{"formula": "BaLaON", "sg": "Pmc21", "xc": "HSE06", "computed minimum direct band gap [eV]": 2.30, "computed band gap in the presence of spin-orbit coupling [eV]": 1.74}
{"formula": "CuAuSc2S4", "sg": "Pmc21", "xc": "r²SCANh", "computed minimum direct band gap [eV]": 2.34, "mass per unit volume [g/cm3]": 5.04}
{"formula": "calcium hafnate", "sg": "Cmcm", "xc": "HSE06", "computed minimum direct band gap [eV]": 4.88}
{"formula": "Li2CaBr4", "sg": "Cmmm", "xc": "HSE06", "computed minimum direct band gap [eV]": 5.79}
{"formula": "Fr2RbPdF6", "sg": "I4/mmm", "xc": "HSE06", "computed minimum direct band gap [eV]": 2.93}
{"formula": "KOH·4H2O", "sg": "P21/c", "xc": "HSE06", "computed minimum direct band gap [eV]": 6.73, "computed band gap in the presence of spin-orbit coupling [eV]": 6.67}
{"formula": "lutetium scandate", "sg": "P63/mmc", "xc": "HSE06", "computed minimum direct band gap [eV]": 4.81, "computed band gap in the presence of spin-orbit coupling [eV]": 4.77, "computed direct gap Eg,dir with spin-orbit coupling included [eV]": 4.79}
{"formula": "ZnMoN2", "sg": "P63/mmc", "xc": "r2SCAN", "computed minimum direct band gap [eV]": 1.73}